Compound, Symmetry, Method, Total magnetic moment per formula unit [μ_B]
intermetallic CoCu, P4/mmm, DFT-PBEsol, 1.69